crystal; space group; method; remark; result
ScAu₂In; Fm3̄m, #225; r2SCAN; -; "plasma frequency 6.22 eV; rms Fermi velocity 8.06 ×10⁵ m/s; resistivity times mean free path 11.1 ×10⁻¹⁶ Ω m²"
CdHgZn₂S₄; Cm, #8; PBEsol; without LO-TO splitting; highest zone-center phonon frequency 317 cm⁻¹